compound	space group	case	theory	remark	result
HgZn$_{3}$Se$_{2}$Te$_{2}$	Pmm2	-	TASK	-	calculated smallest direct gap 1.468 eV
NaAuIn$_{3}$Bi	Cmcm	-	r²SCAN	-	compression modulus 48 GPa
PaGeO$_{4}$Br	C2/m	-	r2SCAN shifted to the HSE06 gap	-	photon energy hν at the 1 per micron onset of direct absorption 3.30 eV; calculated onset energy in excess of the band gap E$_{g}$ 0.26 eV; photon energy hν at the 10 per micron onset of direct absorption 3.61 eV; α$_{direct}$ at λ = 589 nm 0.00 per μm; photovoltaic efficiency limit of a 0.5 μm film from direct optical transitions 2.9 %
Pb(OH)I	Pnma	-	r²SCAN	without LO-TO splitting	top zone-centre optical mode 3721 1/cm
TiS$_{2}$(0001) on PbS(100)	-	-	r2SCAN+rVV10 with HSE06 band edges	-	valence band step from PbS to TiS$_{2}$ -0.586 eV; conduction band step from PbS to TiS$_{2}$ -0.415 eV
CoZnGe	P4/nmm	-	r²SCAN	-	Co 3d orbital occupancy per atom 8.1; DOS-weighted average of E − E$_{F}$ over occupied Co 3d states -1.89 eV; Zn 3d orbital occupancy per atom 9.9; DOS-weighted average of E − E$_{F}$ over occupied Zn 3d states -7.58 eV; Ge 4s orbital occupancy per atom 1.6; DOS-weighted average of E − E$_{F}$ over occupied Ge 4s states -9.21 eV
ScRhZnGa	F-43m	-	r²SCAN	-	closest Rh–Zn contact distance 2.70 Å; closest Sc–Ga contact distance 2.70 Å; closest Sc–Zn contact distance 2.70 Å
SrCu$_{2}$SiTe$_{4}$	I-42m	-	DD-r2SCANH with spin-orbit coupling	-	calculated energy gap 0.8 eV
ErCo3Ni2	P6/mmm	-	r²SCAN	-	calculated density 9.53 g/cm^3; decomposition energy ΔE$_{d}$ (compound minus competing phases) 53 meV atom⁻¹; Fermi-level density of states 0.96 per eV per atom
AuSn$_{2}$SeS$_{3}$	R-3m	-	r2SCAN+rVV10	-	calculated energy gap 0.1 eV
NaYSSe	R3m	-	optB88-vdW	-	calculated smallest direct gap 2.806 eV
Li$_{2}$Ni$_{3}$AsO$_{8}$	R-3	-	r2SCAN+U	without LO-TO splitting	top zone-centre optical mode 675 1/cm
Y$_{2}$Ga$_{3}$Sn	Pmm2	-	r²SCAN	-	Ga–Ga nearest-neighbor distance 2.39 Å; closest Ga–Sn contact distance 2.57 Å; closest Y–Ga contact distance 3.11 Å
Mg$_{3}$SbP	C2/m	-	r2SCAN+rVV10	-	average volume per atom 25 Å3/atom
ZrNi$_{2}$Si$_{2}$	I4/mmm	-	r²SCAN	-	room-temperature resistivity 12 micro-ohm cm
Cs2Pu3Br8	C2/m	-	r2SCAN+rVV10	-	unsigned on-site spin magnetic moment (Pu, w/ SOC) 5.17 μB; net spin moment with SOC 17.59 μB per formula unit
clinopyroxene MgGeO$_{3}$	-	-	r²SCAN	-	rms vibrational amplitude of O in the a direction at 298 K 0.076 Å; rms displacement of O along the b axis at 298 K 0.076 Å; rms thermal displacement of O atoms parallel to c at 298 K 0.073 Å
K$_{2}$NaInP$_{2}$	Ibam	-	r2SCAN+rVV10	-	compression modulus 28 GPa
LiBaAgS$_{2}$	Cmme	-	r²SCAN	-	effective mass of electrons along the crystallographic a axis 0.30 m_0; electron m* (∥ c) 0.34 m_0; electron mass parallel to the b-axis 1.1 m_0
Ag$_{2}$Be$_{2}$F$_{7}$	C2/m	-	HSE06	-	magnitude of the largest Ag magnetic moment within atomic spheres 0.34 μB
La$_{2}$GaAs	Cmcm	As 3d XPS peak, reference: arsenic, in space group 166	r²SCAN	-	BE relative to E$_{F}$ 39.78 eV; core-level binding energy shift -1.92 eV; initial-state term of the binding energy shift ΔE$_{B}$ -1.97 eV; final-state relaxation component of ΔBE 0.06 eV
BaSe(100)/Mg$_{2}$NF(001)	-	-	r2SCAN+rVV10	-	work per unit area to separate the interface into two free surfaces 0.541 J/m²; shortest interfacial contact distance 2.74 Å; dipole potential step across the interface -0.213 eV
rocksaline MgMoN$_{2}$	-	rhenium atom occupying a molybdenum lattice site	r2SCAN with HSE06 band edges	-	unpaired-spin count for q = +1 0.00; unpaired-spin count for q = 0 1
InAuSb$_{2}$	P-4m2	-	PET-OMat-S (machine-learned potential)	doubtful: it relaxed to a cell whose proportions differ from the given one's by over 8%	elastic constant C$_{11}$ 62.15 GPa; elastic constant C$_{12}$ 29.31 GPa; elastic constant C$_{13}$ 41.19 GPa; elastic constant C$_{33}$ 44.00 GPa; elastic constant C$_{44}$ 0.70 GPa
Y$_{2}$Ni$_{4}$SbAs$_{3}$	P-4m2	121Sb nuclear gamma resonance (NGR) spectrum	r²SCAN	-	Sb Mössbauer isomer shift with respect to InSb 0.58 mm/s; Sb Mössbauer quadrupole coupling constant e²qQ 8.19 mm/s; electric field gradient V$_{zz}$ at Sb -18.7 ×10²¹ V/m²; (V$_{xx}$ − V$_{yy}$)/V$_{zz}$ at the Sb site 0.00
Y$_{8}$P$_{3}$OSe$_{4}$	R-3m	-	r²SCAN	-	plasma frequency ω$_{p}$ 3.23 eV; root mean square (RMS) electron velocity on the Fermi surface 5.07 ×10⁵ m/s; product of electrical resistivity ρ and carrier mean free path λ 26.0 ×10⁻¹⁶ Ω m²; lowest plasma frequency ω$_{p}$ 2.57 eV; largest intraband plasma frequency 3.52 eV; best-axis ρλ 22.4 ×10⁻¹⁶ Ω m²
alpha-quartz SiO$_{2}$	P3$_{2}$21	carbon atom occupying an oxygen lattice site paired with a hafnium atom occupying a silicon lattice site	HSE06	C_O–Hf_Si(+1) may not be converged; the host may rearrange around C_O–Hf_Si(+1)	total magnetic moment in charge state +1 1 μB
DyNiSi$_{2}$	Cmcm	-	r²SCAN	-	C$_{44}$ 94.1 GPa; C$_{55}$ 74.3 GPa; C$_{66}$ 84.4 GPa
Y6Se2S3	R-3m	-	r²SCAN	-	volume scaling exponent of the magnetic moment -1.89; bulk modulus (K) 80.5 GPa
La$_{4}$PdCu$_{2}$Si$_{3}$HCl	R3m	-	r²SCAN	-	flatness of the minimum-surface-energy crystal shape 2.28; Wulff area ratio A$_{hkl}$/A$_{total}$ for the dominant form 44 %; weighted surface energy γ̄ (Wulff shape) 0.84 J/m²; ΔE$_{f}$ (5 nm particle) -0.854 eV atom⁻¹; equilibrium morphology sphericity 0.84
Sc$_{4}$RhPdCu$_{2}$	R-3m	-	r²SCAN	-	Cu 3d orbital occupancy per atom 9.7; DOS-weighted average of E − E$_{F}$ over occupied Cu 3d states -3.35 eV
SrCaCuO3	C2/m	-	r²SCAN	-	distance to the convex hull 8 meV atom⁻¹; cohesive energy 5.08 eV atom⁻¹; calculated density 4.93 g/cm^3